First-principles data

| Formula | Symmetry | Functional | Result |
|---|---|---|---|
| Ba24VMo7O48 | No. 1 | DFT (r2SCAN) | cell volume 1290 Å³; number of formula units Z 1; volume per atom 16.13 Å³ |
| rock-salt sodium bromide | - | DFT (LDA) | volume of the unit cell (8 atoms) 195.3 Å³ |
| beta-molybdenum monoboride | - | DFT-PBE | unit cell volume (8 atoms) 82.96 Å³ |
| Hf2Co | No. 140 | LAK | unit cell volume 222.6 Å³; number of atoms in the cell 12; volume per atom 18.55 Å³ |